[HSE] Ta2O3(TeO3)2 (P2_1/c), W_Ta, Wyckoff 4e, x = 0.37, y = 0.0, z = 0.6: donor level (+/0) above Ev = 3.53 eV, donor level (+/0) below Ec = 1.14 eV, triple acceptor level (2-/3-) above Ev = 4.57 eV, triple acceptor level (2-/3-) below Ec = 0.10 eV
[r2SCAN with spin–orbit coupling] LuAsSe (Pnma), holes (remark: The undoped crystal's own electrons and holes change the coefficient by 10 μV/K or more up to 10¹⁹ per cm³ at 300 K, up to 10²⁰ at 600 K and up to 10²⁰ at 900 K, and the second set's often at heavier doping and lower temperature too. Those values, of which some even have their sign reversed, hang on the gap, and on giving electrons and holes the same relaxation time. r2SCAN usually makes a gap too narrow): maximum PF/τ at room temperature with a Seebeck coefficient of at least 100 μV/K in magnitude = 6.0 ×10¹⁰ W/(m K² s), maximum PF/τ at 600 K with a Seebeck coefficient of at least 100 μV/K in magnitude = 32 ×10¹⁰ W/(m K² s)